DFT results

La2Rh4Ge3 (space group Cmce) | DFT (r2SCAN) | states at the Fermi level per eV per atom of its element (La 5d) 0.41 | states at the Fermi level per eV per atom of its element (La 4f) 0.061 | states at the Fermi level per eV per atom of its element (Rh 4d) 0.39 | states at the Fermi level per eV per atom of its element (Ge 4s) 0.030 | states at the Fermi level per eV per atom of its element (Ge 4p) 0.32
Ag1 La2 Pt2 (space group P4/mbm, tetragonal) | DFT (r2SCAN) | resistivity times mean free path along worst axis 22.6 ×10⁻¹⁶ Ω m²